DFT results

We ran r2SCAN+rVV10 on K2GeTe4 [P21/c] and found that its enthalpy of formation is -0.65 eV per atom.
We ran r2SCAN+D4 on tetragonal intermetallic CeCoIn₅ [P4/mmm] and found that its enthalpy of formation is -0.33 eV per atom.